GFN1-xTB (tight binding) gives In5Al2P4As3 (R3m) (+2.4% biaxial strain in the (0001) plane) an energy relative to the unstrained cell of 9.455 meV/atom and a mean in-plane stress, positive in tension of 2.465 GPa. r2SCAN meta-GGA predicts that Hf2TiAuN (P4/mmm) has a quadrupole coupling size (Ti) of 48.3 MHz, a highest NQR line (Ti) of 10.3 MHz, a field gradient Vzz (N) of -0.97 ×10²¹ V/m², a field gradient's asymmetry (N) of 0.05, a quadrupole coupling size (N) of 0.478 MHz and a highest NQR line (N) of 0.365 MHz. r2SCAN meta-GGA gives ScFe3Co8Ga4 (R-3m) a plasma frequency of 4.01 eV, a rms Fermi velocity of 4.17 ×10⁵ m/s, a resistivity times mean free path of 14.7 ×10⁻¹⁶ Ω m², a lowest plasma frequency of 3.37 eV, a highest plasma frequency of 4.29 eV and a resistivity times mean free path along best axis of 13.3 ×10⁻¹⁶ Ω m². r2SCAN meta-GGA gives PdAgZn14 (P4/mmm) an electrons per atom (filled shells, Pd 4d) of 9.6, a band centre from the Fermi level (filled shells, Pd 4d) of -3.74 eV, an electrons per atom (filled shells, Ag 4d) of 9.8, a band centre from the Fermi level (filled shells, Ag 4d) of -5.97 eV, an electrons per atom (filled shells, Zn 3d) of 10 and a band centre from the Fermi level (filled shells, Zn 3d) of -8.09 eV. DFT (PBEsol) predicts that V5Ni (Cmmm) has a density of states within about 0.2 eV of the Fermi level of 1.213 states/eV per atom. r2SCAN meta-GGA gives SrMgIrZn2 (P4/mmm) a quadrupole coupling size (Mg) of 21.9 MHz, a highest NQR line (Mg) of 6.57 MHz, a field gradient Vzz (Zn) of -14.0 ×10²¹ V/m², a field gradient's asymmetry (Zn) of 0.09, a quadrupole coupling size (Zn) of 41.3 MHz and a highest NQR line (Zn) of 12.4 MHz. r2SCAN+rVV10 gives amorphous La50Pb19Hf17Bi14 oxide (remark: a learned potential made the glass) an electronic dielectric constant of 4.61 and a static dielectric constant of 24.9. DFT (PBEsol) gives HfPb2GeO8 (Imm2) a volume of 12.5 Å³/atom. r2SCAN meta-GGA gives Ti3Fe8Sn (R3m) a bulk modulus of 139 GPa. PET-MAD-S 1.6 (machine-learned potential) gives Pt6SnPb5 (R32) (-2.25% biaxial strain in the (0001) plane) a volume of 21.5 Å³/atom. r2SCAN meta-GGA predicts that YPdAl3 (Pnma) has a reflectance (450 nm) of 49 %, a reflectance (550 nm) of 52 %, a reflectance (633 nm) of 55 % and a reflectance (650 nm) of 54 %. r2SCAN meta-GGA gives La5Si4 (P4_12_12) a formation energy of -0.77 eV/atom.